Computed values

Calculations on CaZr4(PO4)6 (R-3) (at 300 K) with r2SCAN yield a cubic forces at classical thermal displacements percent of harmonic of 13. Calculations on Tl4Nb2S11 (P-1) with rev-vdW-DF2 yield a formation energy of -0.6 eV/atom. With r2SCAN+rVV10, we obtain for a P-4m2 HgCdTe2(100) [zincblende (110)]/I-42d ZnGeP2(110) stack a work of separation of 0.61 J/m², a shortest distance across of 2.41 Å and an interface dipole of -0.39 eV. With r2SCAN+rVV10, we obtain for triclinic C16H14N2S3 (#2) an electron effective mass of 6.40 m_e. With r2SCAN+SOC, we obtain for monoclinic antimony selenide (Sb2Se3) (#11) (remark: The undoped crystal's own electrons and holes change the coefficient by 10 μV/K or more up to 10¹⁸ per cm³ at 600 K and up to 10¹⁹ at 900 K, and the second set's often at heavier doping and lower temperature too. Those values hang on the gap, and on giving electrons and holes the same relaxation time. r2SCAN usually makes a gap too narrow. HSE06 gives these bands a gap of 0.42 eV) a undoped conductivity over relaxation time (best conducting, 600 K) of 0.43 ×10¹⁸ per Ω m s, a undoped conductivity over relaxation time (best conducting, 900 K) of 1.7 ×10¹⁸ per Ω m s, a undoped conductivity over relaxation time (second, 300 K) of 0.012 ×10¹⁸ per Ω m s, a undoped conductivity over relaxation time (second, 600 K) of 0.31 ×10¹⁸ per Ω m s and a undoped conductivity over relaxation time (second, 900 K) of 1.2 ×10¹⁸ per Ω m s. With r2SCAN+U, we obtain for tetragonal Ba2CaCr2O6 (#139) (T/K = 600) a frequency below which heat is carried (50%) of 70 cm-1 and a frequency below which heat is carried (90%) of 312 cm-1. Calculations on Fe2RuZnN (P4/mmm) with r2SCAN yield an interband ε2 (0.5 eV) of 50, an interband ε2 (0.75 eV) of 30, an interband ε2 (1 eV) of 30, an interband ε2 (1.25 eV) of 30, an interband ε2 (1.5 eV) of 27 and an interband ε2 (2 eV) of 21. Calculations on monoclinic Na2Ti3Cl8 (#12) with r2SCAN+U yield a formation energy of -1.9 eV/atom. With r2SCAN, we obtain for Mg2FeCo3 (R-3m) a field gradient Vzz (Mg) of 0.04 ×10²¹ V/m², a field gradient's asymmetry (Mg) of 0.00, a quadrupole coupling size (Mg) of 0.201 MHz, a highest NQR line (Mg) of 0.060 MHz, a field gradient Vzz (Fe) of -9.01 ×10²¹ V/m² and a field gradient's asymmetry (Fe) of 0.00. Calculations on NaBiCu2O4 (P4/nmm) with r2SCAN yield an electron mass (in the ab plane) of 1.4 m_e and an electron mass (along c) of 9.1 m_e. Calculations on Sr2AuGe (P21/m) with r2SCAN yield a calculated band gap with spin-orbit coupling of 0.00 eV. With r2SCAN, we obtain for the (1 0 0) facet of tetragonal MgBeZn2O4 (#121) (11.0-Å-thick slab) a mean distance to the nearest neighbour of 1.766 Å, a distance between the film's outermost nuclei of 10.57 Å and a shortest distance between two atoms of 1.592 Å. With r2SCAN, we obtain for the (10-10) surface of anti-CdI2-type Ti2O (P-3m1) (ending in half a plane of O over Ti) a work function of 4.1 eV. Calculations on trigonal CsBiCr2O8 (#147) with r2SCAN shifted to the HSE06 gap yield a refractive index at 589 nm (across c) of 2.19 and a refractive index at 589 nm (along c) of 2.16. With r2SCAN with HSE06 band edges, we obtain for the v_O defect in chromatite (calcium chromate) (remark: further charges may be stable) a unpaired electrons (charge +1) of 1 and a unpaired electrons (charge 0) of 0.00. With HSE06, we obtain for CsCl-type PtTi (under 16 GPa) a density of states within about 0.2 eV of the Fermi level of 0.815 states/eV per atom and a mean Fermi velocity of 5.959 10⁵ m/s. With r2SCAN, we obtain for tetragonal Ca6AgZn (#139) a states at the Fermi level per eV per atom of its element (Ca 3d) of 0.84, a states at the Fermi level per eV per atom of its element (Ag 4d) of 0.038 and a states at the Fermi level per eV per atom of its element (Zn 3d) of 0.006. Calculations on orthorhombic MgSn2F6 (#31) with r2SCAN+rVV10 yield a density of 4.71 g/cm³, an energy above competing phases of 28 meV/atom and a cohesive energy of 4.46 eV/atom. With revTPSS, we obtain for cubic Fe3As (#221) a magnetic moment of 2.0 μB/atom. Calculations on monoclinic SrCa5Se6 (#12) with r2SCAN+rVV10 yield a formation energy of -2.3 eV/atom. With r2SCAN+U+rVV10, we obtain for monoclinic copper germanate (CuGeO3) (#14) a formation energy of -1.4 eV/atom. With r2SCAN, we obtain for monoclinic ZnBe2Se3 (#9) an electron effective mass of 0.38 m_e. Calculations on Mn2Ta9S6 (P-62m) with r2SCAN yield a sizes of spin moments (with spin-orbit coupling, Mn) of 0.81 μB. With r2SCAN+rVV10, we obtain for Rh(111) on ScPO4(100) (zircon structure) (remark: this method failed a lab check: a work of adhesion's change between two substrates) a work of separation of 0.830 J/m², a work of adhesion (at most twice the metal's surface energy) of 0.832 J/m² and a contact angle of 134 degrees. With r2SCAN+rVV10, we obtain for monoclinic Ca2CeThP4 (#10) an elastic constant (C11) of 120 GPa, an elastic constant (C12) of 37.8 GPa, an elastic constant (C13) of 49.1 GPa, an elastic constant (C22) of 141 GPa, an elastic constant (C23) of 50.3 GPa and an elastic constant (C33) of 126 GPa. With r2SCAN, we obtain for orthorhombic Sc3BN (#63) (remark: the magnetic order is undecided) a largest atomic moment of 0.17 μB, a magnetisation of 0.06 T, a size of the spin polarisation at Fermi level of 15 % and a lead of parallel spins over the best other order of 0.0 meV per magnetic atom. Calculations on triclinic SeF (#1) with r2SCAN+rVV10 yield an energy above hull of 40 meV/atom, a cohesive energy of 2.90 eV/atom and a density of 4.01 g/cm³. With r2SCAN with HSE06 band edges, we obtain for the v_S defect in orthorhombic Cu2HgSiS4 (#31) (under growth conditions most conducive to the defect, on the 2a site at (0, 0.36, 0.09)) a formation energy with Fermi level in mid gap of 1.33 eV. Calculations on rhombohedral Sr2FeTiO6 (#166) with r2SCAN+U yield a density of 5.33 g/cm³, an energy above competing phases of 12 meV/atom and a states at Fermi level of 0.03 per eV per atom. Calculations on Sr2PbSi3O9 (P-1) with r2SCAN yield an electrons per atom (filled shells, O 2p) of 5.2 and a band centre from the valence band top (filled shells, O 2p) of -2.19 eV. With r2SCAN, we obtain for the B_C defect (site 2 of 2) in hexagonal CsCaCO3F (#189) (1 in every 6 substituted) a calculated widest gap near the Fermi level of 5.101 eV and a calculated gap between filled and empty levels of 0.000 eV. Calculations on a Pnnm OsSb2(101)/P3121 BiPO4(10-10) stack with r2SCAN+rVV10 yield a shortest distance across of 2.10 Å.